We ran r²SCAN on Ag3Au3In (space group Ama2) and found that its root-mean-square Fermi speed ⟨v_F²⟩^(1/2) is 10.96 10⁵ m/s.
When YMg2 (space group I4/mmm) is calculated with r²SCAN, the root-mean-square Fermi speed ⟨v_F²⟩^(1/2) is 5.83 10⁵ m/s, the unscreened plasma frequency along a is 5.02 eV, the b-axis plasma energy ħω_p is 5.02 eV and the plasma frequency for light polarized along c is 4.48 eV.
We ran r²SCAN on W2Si (space group I4/mcm) and found that its root-mean-square Fermi speed ⟨v_F²⟩^(1/2) is 5.61 10⁵ m/s, its unscreened plasma frequency along a is 4.86 eV, its b-axis plasma energy ħω_p is 4.86 eV and its plasma frequency for light polarized along c is 6.62 eV.
We ran r²SCAN on Li7CN2 (space group P4/mmm) and found that its root-mean-square Fermi speed ⟨v_F²⟩^(1/2) is 5.05 10⁵ m/s, its unscreened plasma frequency along a is 2.94 eV, its b-axis plasma energy ħω_p is 2.94 eV, its plasma frequency for light polarized along c is 1.27 eV and its intermediate-to-minimum plasma frequency ratio is 2.3.